Crystal	Space group	Method	Remark	Result
thallium(I) fluoride-I	-	rev-vdW-DF2	-	unit cell volume 87.48 Å³; number of atoms in the cell 4
rhombohedral WTa2VC3	R3m, No. 160	r²SCAN+D3(BJ)	-	unit cell volume (hexagonal axes) 236.6 Å³; number of atoms in the cell 21
Ni9Pt2Pd	P4/mmm	SevenNet-l3i5 (machine-learned potential)	-	unit cell volume 145.9 Å³; number of formula units Z 1
Ga5N2As2Sb	R3m	GGA-PBEsol	-	unit cell volume (hexagonal axes, Z = 3) 567.0 Å³; volume per atom 18.90 Å³
tetragonal ordered Mg0.5Zn0.5S	P-4m2, No. 115	r²SCAN	-	unit cell volume (4 atoms) 84.20 Å³
tetragonal cerium tetraboride	P4/mbm, No. 127	LAK	-	unit cell volume 215.6 Å³; number of atoms in the cell 20; volume per atom 10.78 Å³
rhombohedral Tl2PuTa3O12	R-3m, No. 166	r²SCAN	-	unit cell volume (hexagonal axes, Z = 3) 878.6 Å³
hexagonal WTiGe2	P-6m2, No. 187	r²SCAN+SOC	-	unit cell volume 63.38 Å³; number of formula units Z 1; volume per atom 15.84 Å³
CsRbCl8	Pc	MACE-MPA-0 (machine-learned potential)	-	unit cell volume 701.7 Å³; number of atoms in the cell 20; volume per atom 35.09 Å³
orthorhombic Ti2Fe	Cmcm, No. 63	HSE12s	-	unit cell volume 169.4 Å³; number of atoms in the cell 12
monoclinic Co2Ni2GeSi3	Pm, No. 6	GGA-PBEsol	-	unit cell volume 95.40 Å³; number of atoms in the cell 8; volume per atom 11.92 Å³
rhombohedral Tl3GeTe3	R-3, No. 148	optB88-vdW	-	unit cell volume (hexagonal axes, 42 atoms) 1539 Å³; volume per atom 36.64 Å³
tetragonal LaIrSn3	I4mm, No. 107	r²SCAN+SOC	-	unit cell volume (Z = 2) 252.5 Å³
rhombohedral HgBeS2	R3m, No. 160	PET-OMAD-S (machine-learned potential)	-	unit cell volume (hexagonal axes) 229.5 Å³; number of atoms in the cell 12; volume per atom 19.12 Å³
monoclinic titanium dioxide	C2, No. 5	DFT-LDA	-	unit cell volume (24 atoms) 581.8 Å³
tetragonal La2Bi	I4/mmm, No. 139	HSE	-	unit cell volume (Z = 4) 409.6 Å³; volume per atom 34.13 Å³
La3Sc5	Cmmm	r²SCAN	-	unit cell volume (16 atoms) 463.4 Å³
tetragonal Pt6Bi2P	I4/mmm, No. 139	r²SCAN	-	unit cell volume 326.0 Å³; number of formula units Z 2
ScIn5S4	Pnnm	r²SCAN+rVV10	-	unit cell volume 521.0 Å³; number of formula units Z 2
hexagonal CaZnSSe	P63mc, No. 186	HSE	-	unit cell volume (8 atoms) 217.9 Å³; volume per atom 27.23 Å³
trigonal Pt3Se4Te2	P3m1, No. 156	optB88-vdW	-	unit cell volume (Z = 1) 210.4 Å³
orthorhombic K3Na4Si3(BF4)F18	Imm2, No. 44	r²SCAN	-	unit cell volume 854.7 Å³; number of formula units Z 2
cubic TaW3C3	Pm-3m, No. 221	r²SCAN	-	unit cell volume (7 atoms) 80.85 Å³
trigonal RuIr2Si2	P-3m1, No. 164	GGA-PBEsol	-	unit cell volume 69.41 Å³; number of atoms in the cell 5; volume per atom 13.88 Å³
rhombohedral Ga3AlP2Sb2	R3m, No. 160	r²SCAN+SOC	-	unit cell volume (hexagonal axes) 589.4 Å³; number of formula units Z 3; volume per atom 24.56 Å³
cotunnite-type calcium hydride	-	PET-OMAD-S (machine-learned potential)	-	unit cell volume (Z = 4) 136.6 Å³
orthorhombic In2Sb2Se3Te3	Imm2, No. 44	GGA-PBEsol	doubtful: it relaxed to a cell whose proportions differ from the given one's by over 8%	unit cell volume 548.4 Å³; number of atoms in the cell 20
monoclinic Rh4NiZn	C2/m, No. 12	r²SCAN+rVV10	-	unit cell volume (Z = 2) 156.2 Å³
HfNbMo6	P4/mmm	PET-OMat-S (machine-learned potential)	-	unit cell volume 132.5 Å³; number of formula units Z 1
triclinic C15H13ClN2O2S	P-1, No. 2	r²SCAN+rVV10	-	unit cell volume (68 atoms) 688.2 Å³; volume per atom 10.12 Å³
cubic Mg32Si15B	Im-3m, No. 229	r²SCANh	-	unit cell volume 1997 Å³; number of atoms in the cell 96; volume per atom 20.80 Å³
tetragonal Mo10CuAgAl4	I-42m, No. 121	GGA-PBEsol	-	unit cell volume 478.3 Å³; number of atoms in the cell 32